DFT results

formula & space group & method & result \\
\hline
SrMo2N2 & P-3m1 & PBEsol & volume of the unit cell 64.65 Å³; number of atoms in the cell 5 \\
orthorhombic Br3 Cl3 Rb2 Zr1 & Fmm2 & HSE06 & unit cell volume (36 atoms) 1213 Å³ \\
tetragonal Cd1 Pd1 Pt4 Sb1 & P4/mmm & PET-MAD-S 1.6 (machine-learned potential) & unit cell volume 121.7 Å³; number of atoms in the cell 7 \\
tetragonal cupric oxide & P4$_2$/mmc & MACE-MPA-0 (machine-learned potential) & unit-cell volume (4 atoms) 44.75 Å³; volume per atom 11.19 Å³ \\
CdAg5Zn2 & I4/mmm & PBEsol & unit cell volume (Z = 2) 262.7 Å³ \\
Ti3Sn2N2 & R-3m & PBEsol & unit cell volume (hexagonal axes, Z = 3) 297.6 Å³ \\
monoclinic silica & C2/c & non-SCC DFTB (tight binding) & unit cell volume (Z = 8) 333.6 Å³; volume per atom 13.90 Å³ \\
rhombohedral Ge9 Sn1 & R3m & SCAN & unit cell volume (hexagonal axes) 723.8 Å³; number of formula units Z 3; volume per atom 24.13 Å³ \\
tetragonal Al3 Co1 & P4$_2$/mnm & PBE & unit cell volume (Z = 4) 246.3 Å³; volume per atom 15.40 Å³ \\
Se2S & C2 & revPBE+D3(BJ) & unit cell volume (6 atoms) 135.1 Å³ \\
cubic Cd1 Te4 Zn3 & P-43m & PBEsol & unit cell volume (8 atoms) 233.9 Å³; volume per atom 29.24 Å³ \\
tetragonal Cr4 Zn1 & I4/m & vdW-DF3-opt1 & cell volume 116.1 Å³; number of atoms in the cell 10 \\